Computed values

At the r2SCAN level, Sb-121 Moessbauer spectrometry of Pt12InSb3 [Fmm2, No. 42] shows a mean isomer shift against InSb of 0.33 mm/s.
At the r2SCAN level, RhSbSe [P213, No. 198] (temperature: 600 K) shows a median free path (heat carriers) of 41 nm, a median speed (heat carriers) of 2.6 km/s and a median lifetime (heat carriers) of 15 ps.
At the r2SCAN level, BaNi5Sb3 [Cmcm] shows a permittivity at 633 nm (ε1) of -5.3 and a permittivity at 633 nm (ε2) of 14.
According to r2SCAN, Ti2NbZn [P4/mmm, No. 123] has an energy of formation of -0.11 eV/atom.